Computed values

compound & symmetry & method & phonon contribution to the entropy (T = 50 K) [J/(mol K)] & phonon contribution to the entropy (T = 100 K) [J/(mol K)] & phonon contribution to the entropy (T = 200 K) [J/(mol K)] & phonon contribution to the entropy (T = 298 K) [J/(mol K)] & phonon contribution to the entropy (T = 600 K) [J/(mol K)] & phonon contribution to the entropy (T = 1000 K) [J/(mol K)] & experiment \\
\hline
rhombohedral Zr$_3$Ta$_2$C$_5$ & No. 166 & r2SCAN meta-GGA & 9 & 44 & 118 & 184 & 332 & 453 & - \\
tetragonal Ti$_5$Si$_3$ (pentatitanium trisilicide) & No. 140 & r2SCAN meta-GGA & 5.6 & 35.2 & 114.4 & 178.4 & 308.0 & 407.2 & Ti5Si3 (hexagonal, P63/mcm): standard entropy = 218 J/(mol K) (298 K) \\
trigonal Sr$_6$Ru$_3$O$_{14}$ & No. 143 & r2SCAN meta-GGA & 58 & 179 & 402 & 577 & 936 & 1217 & - \\
Sr(AsF6)2 & I-42d & r2SCAN meta-GGA & 87 & 165 & 296 & 400 & 627 & 810 & - \\
monoclinic Zn$_2$MnTa$_2$O$_8$ & No. 15 & r2SCAN+U & 21 & 72 & 181 & 270 & 467 & 624 & - \\
NiSnO3 & R3c & r2SCAN+U & 3.5 & 17.5 & 54.0 & 88.0 & 163.0 & 223.5 & - \\
cubic Ba$_3$Ta$_4$O$_{12}$ & No. 229 & r2SCAN meta-GGA & 27 & 103 & 268 & 407 & 699 & 931 & - \\
rhombohedral CaIn$_2$SnO$_6$ & No. 146 & r2SCAN meta-GGA & 11 & 46 & 128 & 199 & 352 & 474 & - \\
monoclinic RaNb$_2$O$_6$ & No. 14 & r2SCAN meta-GGA & 20.7 & 58.5 & 135.0 & 198.0 & 333.0 & 442.8 & - \\
cubic Zn$_4$P$_6$ON$_{12}$ & No. 217 & r2SCAN meta-GGA & 12 & 58 & 179 & 294 & 584 & 846 & - \\
tetragonal Ti$_2$Bi & No. 139 & r2SCAN meta-GGA & 12.6 & 38.7 & 79.8 & 107.4 & 158.4 & 196.2 & - \\
cubic Co$_2$Pt$_2$O$_7$ & No. 227 & r2SCAN+U & 11 & 48 & 134 & 208 & 371 & 504 & - \\
trigonal PdF$_3$ (palladium trifluoride) & No. 150 & r2SCAN meta-GGA & 10.4 & 32.0 & 73.6 & 106.0 & 170.0 & 219.6 & - \\
Sr6InCr(BO3)6 & R-3 & r2SCAN+U & 35 & 147 & 381 & 576 & 1008 & 1376 & - \\
rhombohedral TlSmSe$_2$ & No. 166 & r2SCAN+rVV10 & 38.8 & 86.8 & 149.2 & 187.6 & 256.4 & 307.2 & - \\
AgScP2Se6 & P-31c & r2SCAN+rVV10 & 67 & 154 & 281 & 369 & 534 & 660 & - \\
rhombohedral Mn$_3$B$_7$O$_{13}$F & No. 161 & r2SCAN+U & 10 & 53 & 163 & 271 & 559 & 826 & - \\
monoclinic HfVO$_4$ & No. 13 & r2SCAN+U & 4.8 & 20.4 & 61.8 & 100.2 & 187.8 & 259.8 & - \\
orthorhombic Sr$_3$Al$_2$Ge$_2$ & No. 71 & r2SCAN meta-GGA & 31.5 & 97.3 & 194.6 & 259.0 & 378.0 & 466.2 & - \\
monoclinic Ba$_2$CaGa$_2$As$_4$ & No. 12 & r2SCAN+rVV10 & 48.6 & 137.7 & 268.2 & 351.9 & 505.8 & 620.1 & - \\
monoclinic Au$_2$SbF$_8$ & No. 12 & r2SCAN+rVV10 & 53 & 125 & 242 & 328 & 502 & 637 & - \\
LaBiO2Te & I4mm & r2SCAN meta-GGA & 27.0 & 67.0 & 127.5 & 170.5 & 253.0 & 315.5 & - \\
orthorhombic ScSe$_3$ & No. 63 & r2SCAN+rVV10 & 14.0 & 49.6 & 106.0 & 143.2 & 211.2 & 261.6 & - \\
monoclinic Sr$_2$TmTaO$_6$ & No. 14 & r2SCAN meta-GGA & 19 & 70 & 165 & 241 & 396 & 519 & - \\